compound & symmetry & system & method & remark & result & expt. \\
\hline
Ru & Fm-3m & (110) surface & r²SCAN & - & electron work function 4.38 eV & Ru (hcp, P63/mmc): work function = 4.71 eV (298 K) \\
Ag2CuPO4 & P1 & - & HSE06+SOC & - & undoped Seebeck coefficient at 900 K in the density-of-states scattering model -918 μV K⁻¹ & - \\
Ti3CrPt12 & P4/mmm & - & r²SCAN & - & mean atomic volume 15.0 Å3/atom & - \\
BaZnMoF$_{7}$ & #14 & - & r2SCAN+U & - & theoretical VBM–CBM gap 4.48 eV & - \\
wurtzite ZnSe & P63mc & - & HSE06 & - & theoretical VBM–CBM gap 2.46 eV & band gap = 2.8 eV (wurtzite, 300 K, direct) \\
Y$_{4}$AuZn$_{2}$Al & #166 & - & r²SCAN & - & occupation n_3p per Al atom 2.6; E$_{F}$-referenced center of mass of the occupied Al 3p partial DOS -1.95 eV & - \\
ZrCuGeP & #129 & - & r²SCAN & - & real part of the dielectric constant at a wavelength of 633 nm 7.1; imaginary part of the dielectric function at 633 nm 20 & - \\
largely disordered Y$_{3}$Zn–amorphous Al$_{2}$O$_{3}$ interface, with 2 interfacial O atoms per nm² & - & - & r²SCAN & a learned potential made the glass & vacuum work function of the separated metal slab 3.085 eV; unrelaxed work of separation 4.108 J/m^2 & - \\